Computed values

crystal & symmetry & theory & remark & result \\
\hline
Ta3Nb3O10F8 & Cm & r2SCAN & - & cell volume 742.1 Å³; number of formula units Z 2 \\
rhombohedral In$_7$Si$_2$ & No. 166 & r2SCAN & - & cell volume (hexagonal axes, 27 atoms) 724.7 Å³; volume per atom 26.84 Å³ \\
tetragonal Sc$_3$Y$_2$N$_5$ & No. 139 & PET-OMat-S+D3(BJ) (machine-learned potential) & - & cell volume (Z = 2) 251.6 Å³ \\
rhombohedral LiSbF$_6$ & No. 148 & r2SCAN & - & cell volume (hexagonal axes, 24 atoms) 305.3 Å³ \\
pyrite PdSe$_2$ & - & PET-OMAD-S (machine-learned potential) & - & cell volume 232.7 Å³; number of formula units Z 4 \\
rhombohedral RbNaBr$_2$ & No. 166 & BEEF-vdW & - & cell volume (hexagonal axes) 424.0 Å³; number of formula units Z 3 \\
CoAu2Cu3 & P2/m & PBE & - & cell volume (Z = 1) 83.60 Å³ \\
SrSnTi2O6 & P4mm & MACE-MPA-0 (machine-learned potential) & doubtful: it relaxed to a cell whose proportions differ from the given one's by over 8% & cell volume (Z = 1) 136.5 Å³ \\